With HSE06, we obtain for ordered ZnIn$_{0.5}$Al$_{1.5}$O$_4$ in #166 a theoretical direct band gap of 4.756 eV. With r2SCAN+rVV10, we obtain for PdSiSeS$_2$ in #12 a F$_{vib}$ including zero-point energy at 50 K of 45 meV per atom, a F$_{vib}$ including zero-point energy at 100 K of 42 meV per atom, a F$_{vib}$ including zero-point energy at 200 K of 27 meV per atom, a F$_{vib}$ including zero-point energy at 298 K of 3 meV per atom, a F$_{vib}$ including zero-point energy at 600 K of -111 meV per atom and a F$_{vib}$ including zero-point energy at 1000 K of -320 meV per atom. With HSE06 with spin-orbit coupling, on the junction's k-mesh, we obtain for Sr$_2$SbH in #123 (donors: 5, acceptors: 5, bias: 0.3, permittivity: 16.5) a theoretical SOC-included band gap of the junction's host crystal of 0.28 eV. Calculations on electrons in Ag4Bi3InS8 in R-3m with r2SCAN with spin–orbit coupling (remark: The undoped crystal's own electrons and holes change the coefficient by 10 μV/K or more up to 10²⁰ per cm³ at 300 K, up to 10²⁰ at 600 K and up to 10²⁰ at 900 K, and the second set's often at heavier doping and lower temperature too. Those values, of which some even have their sign reversed, hang on the overlap, and on giving electrons and holes the same relaxation time. r2SCAN can close a real gap. HSE06 gives these bands a gap of 0.06 eV) yield a 300 K Seebeck coefficient when doped to 1e+18 carriers per cubic centimeter of 41 μV/K, a 300 K Seebeck coefficient when doped to 1e+19 carriers per cubic centimeter of 38 μV/K and a 300 K Seebeck coefficient when doped to 1e+20 carriers per cubic centimeter of -16 μV/K. With r2SCAN shifted to the HSE06 gap, we obtain for Co$_5$FeS$_8$ in #216 a RI (long-wavelength limit) of 3.67, an electronic dielectric constant of 13.4, an optical constant n at 589 nm of 5.38, a direct-transition absorption onset at α = 1 × 10⁴ cm⁻¹ of 1.98 eV, a theoretical E$_{onset}$ − E$_g$ of 0.64 eV and a direct-transition absorption onset at α = 10 × 10⁴ cm⁻¹ of 2.05 eV. Calculations on Zr$_2$PtSi$_2$ in #71 with r²SCAN yield a heat of formation of -1.10 eV per atom. With r²SCAN, we obtain for AlVO4 in C2/m a heat capacity per unit mass at constant volume and 298 K of 0.715 J/(g K). With r²SCAN, we obtain for SrIn in #139 a ρλ figure of merit along the worst transport axis of 43.9 ×10⁻¹⁶ Ω m². With HSE06, we obtain for the neutral Rb vacancy (V$_{Rb}$) in RbHS in #160 (36-atom supercell) (remark: doubtful) a total magnetic moment per cell of 1 μ_B. Calculations on HoNiO3 in Pnma with r2SCAN+U yield a plasma energy ħω_p of 2.03 eV, a root mean square (RMS) electron velocity on the Fermi surface of 3.63 ×10⁵ m/s, a ρ·λ of 46.3 ×10⁻¹⁶ Ω m², a min. plasma freq. of 1.89 eV, a highest plasma frequency ω$_p$ in any direction of 2.11 eV and a resistivity–mean free path product along the best axis of 40.1 ×10⁻¹⁶ Ω m². Calculations on ZnInPSe in #160 (temperature: 300) with Boltzmann equation in PET-MAD, on a structure that the potential relaxed and DFT didn't yield an orientationally averaged κ$_{ph}$ at T = 300 K from the BTE with MLIP force constants of 15.19 W/m·K, a highest principal lattice thermal conductivity at 300 K from the Peierls–Boltzmann equation with a machine-learned force field of 15.87 W/m·K, a lowest directional lattice thermal conductivity at 300 K from the Boltzmann transport equation with a machine-learning interatomic potential of 13.85 W/m·K, a max/min LTC anisotropy at 300 K (MLIP-BTE) of 1.15, a direction-averaged LTC in the isotopically pure limit at 300 K (MLP-based phonon BTE) of 15.81 W/m·K and an average phonon linewidth-to-frequency ratio at 300 K from the Boltzmann transport equation with a machine-learned interatomic potential of 0.76 %. With r2SCAN with spin–orbit coupling, we obtain for FePd$_9$In$_2$ in #123 an orbital moment per Fe atom (M ∥ a) of 0.050 μ_B. With r²SCAN, we obtain for Ba$_2$Mg$_6$In in #12 an avg. Bader vol. (Ba) of 32.4 Å³, an avg. Bader vol. (Mg) of 25.8 Å³ and an avg. Bader vol. (In) of 54.0 Å³. Calculations on a Ga-for-Ge substitution (Ga$_{Ge}$) in argutite (GeO$_2$) with r2SCAN with HSE06 band edges (remark: further charges may be stable) yield a ZPL energy for electron capture by the 0 charge state of 3.07 eV, a lattice relaxation energy for electron capture by the 0 charge state of 1.04 eV, a mean phonon energy ħω for electron capture at q = 0 of 64 meV, a lower-bound Huang-Rhys factor for capture of an electron by the defect with charge 0 of 16.2, a classical barrier for nonradiative electron capture in the 0 charge state of 0.99 eV and an emission maximum assuming radiative electron capture by a center of charge 0 of 2.03 eV. Calculations on YPt$_8$P$_2$ in #12 with r²SCAN yield a lightness (L*) of 80, an a* (CIELAB colour) of 0.00, a CIE b* of 3 and a chroma C* of 3. Calculations on Y$_6$InTe$_5$ in #12 with r2SCAN+rVV10 yield an unscreened Drude plasma frequency ħω_p of 3.93 eV, a smallest eigenvalue of the unscreened plasma frequency tensor of 3.82 eV, a lowest-energy plasmon of 15.54 eV, an absorptance averaged over the solar spectrum in the opaque limit of 58 %, a visible light transmittance of a 10 nm film of 47 % and a bandwidth of hyperbolic dispersion of 0.00 eV. With vdW-DF2, we obtain for CuMnO2 in P-1 (+1% uniaxial strain along [100]) an electron effective mass m* of 1.14 m0. With HSE06, we obtain for CaMnMo2O8 in I-4m2 a theoretical minimum direct band gap of 4.58 eV. Calculations on Ti$_3$NiSi$_3$ in #12 with r²SCAN yield a principal component of the electric field gradient at the nickel site of 2.50 ×10²¹ V/m², an EFG asymmetry parameter η at the Ni site of 0.09, a size of the Ni NMR quadrupolar coupling C$_Q$ of 9.79 MHz and a highest zero-field quadrupole resonance frequency of the Ni nuclei of 4.90 MHz. With r²SCAN, we obtain for a Cl–Ca defect pair (Cl$_{O}$–Ca$_{Ga}$) in beta-Ga$_2$O$_3$ in #12 a (+1/+2) charge transition level above the VBM of -0.40 eV and a (0/+1) charge transition level above the VBM of -0.10 eV. With r2SCAN+rVV10, we obtain for WMoSe3S in P-6m2 a size of the S NMR quadrupolar coupling C$_Q$ of 9.31 MHz and a highest zero-field quadrupole resonance frequency of the S nuclei of 4.66 MHz. Calculations on K$_3$TaCl$_2$F$_6$ in #164 with HSE06 yield a theoretical band gap E$_g$ of 5.32 eV. Calculations on AgZnAlTe3 in Cm with r2SCAN0 yield a theoretical direct band gap of 2.477 eV. Calculations on holes in orthorhombic Sr2Ge in Pnma with r2SCAN with spin–orbit coupling (remark: The undoped crystal's own electrons and holes change the coefficient by 10 μV/K or more up to 10¹⁸ per cm³ at 600 K and up to 10¹⁹ at 900 K, and the second set's often at heavier doping and lower temperature too. Those values, of which some even have their sign reversed, hang on the gap, and on giving electrons and holes the same relaxation time. r2SCAN usually makes a gap too narrow) yield a 900 K Seebeck coefficient when doped to 1e+18 carriers per cubic centimeter of -179 μV/K, a 900 K Seebeck coefficient when doped to 1e+19 carriers per cubic centimeter of 376 μV/K, a 900 K Seebeck coefficient when doped to 1e+20 carriers per cubic centimeter of 320 μV/K and a 900 K Seebeck coefficient when doped to 1e+21 carriers per cubic centimeter of 145 μV/K. With r2SCAN+rVV10, we obtain for Ba3SiO in Pm-3m a N_5d(E$_F$) of Ba in states/(eV·Ba atom) of 0.033, a N_3p(E$_F$) of Si in states/(eV·Si atom) of 0.015 and a N_2p(E$_F$) of O in states/(eV·O atom) of 0.00. With PBEsol, we obtain for ordered In$_{0.5}$Al$_{0.25}$Ga$_{0.25}$Se in #1 a theoretical direct band gap of 0.799 eV. With HSE06, we obtain for a F-for-O substitution (F$_{O}$) in BiVO$_4$ in #60 (on the 8d position, fractional coordinates 0.15, 0.31, 0.04) a (0/+1) charge transition level above the VBM of 2.17 eV and a (0/+1) charge transition level below the CBM of 1.56 eV. Calculations on Hf$_5$ScRu$_4$Ga$_2$ in #139 with r²SCAN yield a mean atomic volume of 17.2 Å^3/atom. Calculations on Fr$_2$LiCeBr$_6$ in #225 with r2SCAN+U (remark: without LO-TO splitting) yield a highest-frequency Γ mode without LO–TO splitting of 197 1/cm. With r2SCAN+rVV10, we obtain for non-crystalline B$_{0.54}$Mg$_{0.46}$O$_x$N$_y$ (N/(N+O) = 0.21) (remark: a learned potential made the glass) a dens. of 2.557 g/cm^3, an elastic modulus (E) of 90.966 GPa, an average cation CN of 3.957, an average distance between bonded atoms of 1.787 Å and an E$_{form}$ of -2.363 eV per atom. With HSE06, we obtain for SrMnCdP in P4/nmm a mean atomic volume of 25.4 Å^3/atom. Calculations on Sr2InGaO5 in Cmc21 with r2SCAN with spin–orbit coupling yield a valence-band spin-splitting energy of 0.00 meV and a magnitude of the conduction-band spin splitting of 0.00 meV.